First-principles data

ZnAlAsSe (space group R3m), at 600 K
functional: DFT-r2SCAN
lattice thermal conductivity within one 100 nm grain (a): 5.6 W/(m K)
lattice thermal conductivity within one 100 nm grain (b): 5.6 W/(m K)
lattice thermal conductivity within one 100 nm grain (c): 3.7 W/(m K)

VMgF6 (space group No. 148), neutral F self-interstitial, cell size N_atoms = 32
functional: HSE12s
net spin moment of the cell: 3 μB
largest spin moment on one atom: 0.847 μB